Calculated properties

According to r²SCAN, NH4GeF3 (space group R3m) has a unit cell volume (hexagonal axes, 27 atoms) of 447.4 Å³.
According to GGA-PBEsol, Al5N2PAs2 (space group R3m) has a conventional cell volume (hexagonal axes) of 507.0 Å³ and a number of formula units Z of 3.
At the DFT-LDA level, Li2BeSi (space group F-43m) shows a cell volume (16 atoms) of 177.6 Å³.
According to LAK, B2 PdAl (space group Pm-3m, no. 221) has a volume of the conventional unit cell of 29.58 Å³, a number of formula units Z of 1 and a volume per atom of 14.79 Å³.
According to r²SCAN, Ga<sub>6</sub>As<sub>2</sub>PSb<sub>3</sub> (space group P31m, no. 157) has a cell volume (12 atoms) of 303.7 Å³.
According to r²SCAN, Mn<sub>7</sub>As<sub>2</sub>P<sub>2</sub> (space group Amm2, no. 38) has a cell volume V of 299.2 Å³, a number of formula units Z of 2 and a volume per atom of 13.60 Å³.
According to AM05, Ba2CdReO6 (space group Fm-3m) has a volume of the unit cell (40 atoms) of 578.5 Å³ and a volume per atom of 14.46 Å³.
At the r²SCAN level, Ti2NbO6 (space group P42/mnm) shows a volume of the conventional unit cell (Z = 2) of 196.6 Å³.
According to DFT-LDA, AgCuCdSnSe<sub>2</sub>S<sub>2</sub> (space group P1, no. 1) has a conventional cell volume of 185.7 Å³ and a number of atoms in the cell of 8.
At the MACE-MPA-0+D3(BJ) (machine-learned potential) level, Ga<sub>4</sub>TeSe<sub>2</sub>S (space group P3m1, no. 156) shows a cell volume V of 202.5 Å³, a number of atoms in the cell of 8 and a volume per atom of 25.31 Å³.
At the MACE-MPA-0 (machine-learned potential) level, ScAl<sub>2</sub> (space group P6/mmm, no. 191) shows a cell volume V of 54.84 Å³ and a number of formula units Z of 1.
At the GGA-PBE level, HfWTi<sub>2</sub>O<sub>8</sub> (space group Pmmm, no. 47) shows a unit-cell volume (Z = 1) of 138.1 Å³.